r2SCAN+U+rVV10 run on K3Cu2Br7 (I4/mmm) finished: spectral width of the hyperbolic regime = 0.38 eV, mean imaginary dielectric constant ε₂ due to interband transitions at wavelengths of 800 to 2500 nm = 6.0
DFT (PBEsol) run on TiSeS (P-4m2), 2 + 2 superlattice finished: power reflection coefficient at 589 nm = 37.57 %, index of refraction n for 589 nm light = 2.353, optical constant k at λ = 589 nm = 1.958, index of refraction n for 193 nm light = 1.054, optical constant k at λ = 193 nm = 1.692
r2SCAN meta-GGA run on YAgOTe (P4/nmm) finished: NN Y–O separation = 2.28 angstrom, Ag–Ag nearest-neighbor distance = 2.86 angstrom, NN Ag–Te separation = 2.91 angstrom
r2SCAN meta-GGA run on MgVCo2 (P4/mmm) finished: magnetization M = 0.00 μ_B/atom
DFT (PBEsol) run on MgCd4S2Se3 (Cm), nitrogen-for-sulfur substitution (N_{S}) (next to 4 Cd), 1 in 6 finished: substitution energy E_sub = 3.71 eV
r2SCAN meta-GGA run on KCON5 (P21/c) finished: VB1–VB2 splitting = 0.00 eV
r2SCAN meta-GGA run on MgRu2O6 (P-31m), at 600 K finished: frequency below which phonons contribute 50% of κ_L in 100 nm grains = 91 cm^-1, frequency below which phonons contribute 90% of κ_L in 100 nm grains = 291 cm^-1
r2SCAN meta-GGA run on Ti3Ir (Immm) finished: average DOS within approximately ±0.2 eV of the Fermi level = 0.990 states/eV per atom, Fermi-surface average of v_F = 2.888 10⁵ m/s
HSE06 hybrid DFT run on NaCl-type ThC finished: calculated VBM–CBM gap = 0.00 eV; vs experimental value: band gap 0 eV (a metal, no gap)
DD-RSH-CAM run on GaPSeS3 (P1), selenium vacancy (V_{Se}) finished: E(2+/+) - E_VBM = 0.88 eV, E_CBM - E(2+/+) = 2.79 eV, E(+/0) - E_VBM = 1.26 eV, E_CBM - E(+/0) = 2.41 eV, E(0/-) - E_VBM = 2.52 eV, E_CBM - E(0/-) = 1.15 eV
r2SCAN+rVV10 run on amorphous Si0.74Mg0.18B0.08O1.407N0.248 (remark: a learned potential made the glass; the cells have voids) finished: constant-volume specific heat (harmonic approximation, 100 K) = 0.256 kJ/(kg K), constant-volume specific heat (harmonic approximation, 150 K) = 0.416 kJ/(kg K), constant-volume specific heat (harmonic approximation, 200 K) = 0.552 kJ/(kg K), constant-volume specific heat (harmonic approximation, 250 K) = 0.666 kJ/(kg K), constant-volume specific heat (harmonic approximation, 300 K) = 0.761 kJ/(kg K), constant-volume specific heat (harmonic approximation, 400 K) = 0.904 kJ/(kg K)
r2SCAN meta-GGA run on Sr4Ca8Mg (C2/m) finished: elastic constant C11 = 34.6 GPa, elastic constant C12 = 5.2 GPa, elastic constant C13 = 8.6 GPa, elastic constant C22 = 33.2 GPa, elastic constant C23 = 11.8 GPa, elastic constant C33 = 26.4 GPa
r2SCAN meta-GGA run on BaMnPtO6 (P312) finished: V/N = 14.4 Å3/atom
r2SCAN meta-GGA run on CaWO4 (I41/amd) finished: W 5d orbital occupancy per atom = 3.2, occupied W 5d band centre relative to the VBM = -3.31 eV, O 2p orbital occupancy per atom = 4.9, occupied O 2p band centre relative to the VBM = -1.72 eV
r2SCAN+U run on CsCrP2O7 (P21/c) finished: Bader volume averaged over Cs sites = 33.0 Å³, Bader volume averaged over Cr sites = 7.7 Å³, Bader volume averaged over P sites = 2.8 Å³, Bader volume averaged over O sites = 15.1 Å³
r2SCAN meta-GGA run on Sc3Hf5As8 (R-3m) finished: Fermi-level density of states g(E_F) in the presence of SOC = 0.40 per eV per atom
HSE06 hybrid DFT run on K3LiMn2Cl9 (P-3m1) finished: calculated VBM–CBM gap = 0.00 eV
r2SCAN+rVV10 run on cubic NbN (100)/trigonal CaCd2Sb2 (0001) (remark: this method failed a lab check: work of separation) finished: ideal work of separation (W_sep) = 0.83 J/m²
vdW-DF-cx run on AgTeF6 (Fm-3m) finished: formation energy from the elements = -1.63 eV atom⁻¹
r2SCAN+U run on BiNiO(AsO4) (P-1), at 600 K finished: frequency below which phonons contribute 50% of κ_L in 100 nm grains = 50 cm^-1, frequency below which phonons contribute 90% of κ_L in 100 nm grains = 197 cm^-1
r2SCAN+U run on CsCe2Cl6 (P-31m) finished: rigidity modulus = 3.8 GPa, elastic modulus = 10.0 GPa, Poisson's ratio = 0.33, density = 2.86 g/cc, bulk modulus = 8.3 GPa, universal elastic anisotropy index = 2.3
r2SCAN+rVV10 run on tetragonal Mo2B (101)/monoclinic Ta2O5 (100) finished: minimum interfacial distance = 2.04 angstrom, interface dipole potential = -0.91 eV
r2SCAN+U run on ZnNiF6 (R-3), at 600 K finished: frequency below which phonons contribute 50% of κ_L in 100 nm grains = 70 cm^-1, frequency below which phonons contribute 90% of κ_L in 100 nm grains = 155 cm^-1
HISS run on Zr3NbFe2 (P4/mmm), on the lattice of Ti3NbFe2 finished: calculated VBM–CBM gap = 0.00 eV